DFT results

NaLiGa2S4 [I-4]
functional: DFT (PBEsol)
unit-cell volume: 347.1 Å³
number of formula units Z: 2

Cs2BaO4 [Ibam]
functional: r2SCAN meta-GGA
unit-cell volume: 621.3 Å³
number of formula units Z: 4